LDA gives cubic Laves phase HfV2 a unit cell volume of 364.0 Å³ and a number of formula units Z of 8.
r2SCAN predicts that Tl2Zn(H2P2O7)2·2H2O (P-1) has a unit cell volume of 369.8 Å³ and a number of atoms in the cell of 31.
PBEsol predicts that Ti6GaAl5 (C2/m) has a unit cell volume (24 atoms) of 375.7 Å³ and a volume per atom of 15.66 Å³.
LDA predicts that In2Al2As3Sb (Amm2) (remark: doubtful) has a unit cell volume of 421.5 Å³ and a number of atoms in the cell of 16.
EAM (force field) predicts that Ag5Cu3 (R3m) has a unit cell volume (hexagonal axes) of 365.5 Å³, a number of atoms in the cell of 24 and a volume per atom of 15.23 Å³.
PET-OMat-S (machine-learned potential) predicts that BiNbSe4 (Cm) has a unit cell volume of 347.8 Å³ and a number of atoms in the cell of 12.
r2SCAN predicts that Sc3Ge (P4_2/n) has a unit cell volume of 701.4 Å³ and a number of formula units Z of 8.
MACE-MPA-0 (machine-learned potential) predicts that TaIr8 (I4/mmm) has a unit cell volume of 266.0 Å³ and a number of atoms in the cell of 18.